Calculated properties

r²SCAN+rVV10 predicts that the (0001) face of V₂W₂O₁₁ (R3̄m, no. 166) has a surface semilocal ionisation energy of 9.09 eV and a surface semilocal electron affinity of 7.30 eV.
r²SCAN+rVV10 predicts that the (110) surface of CdZn3Te4 (P-43m) (atoms: as cut) has a surface semilocal ionisation energy of 5.12 eV and a surface semilocal electron affinity of 3.55 eV.
r²SCAN+rVV10 gives the (112̄0) face of K₂PbBe₂F₈ (R3̄m, no. 166) (against: GaAs) (remark: the crystal distorts in a learned potential) a surface semilocal ionisation energy of 8.41 eV and a surface semilocal electron affinity of 2.32 eV.
r²SCAN+rVV10 predicts that the (110) face of PbGaF₇ (Imma, no. 74) has a surface semilocal ionisation energy of 10.79 eV and a surface semilocal electron affinity of 7.00 eV.
r²SCAN predicts that the (110) surface of Lu2MoO6 (C2/c) (atoms: as cut, against: SiC) has a surface semilocal ionisation energy of 9.96 eV and a surface semilocal electron affinity of 7.67 eV.
r²SCAN+rVV10 predicts that the (010) face of Cs₂MgTe₂ (Ibam, no. 72) has a surface semilocal ionisation energy of 3.66 eV and a surface semilocal electron affinity of 0.88 eV.
r²SCAN gives the (130) face of NdRhO₃ (Cmcm, no. 63) (remark: 4f levels left out) a surface semilocal ionisation energy of 3.12 eV and a surface semilocal electron affinity of 2.07 eV.
r²SCAN+rVV10 predicts that the (100) face of K₃Al₂SbTe₃ (C2, no. 5) (atoms: as cut) has a surface semilocal ionisation energy of 2.22 eV and a surface semilocal electron affinity of 0.28 eV.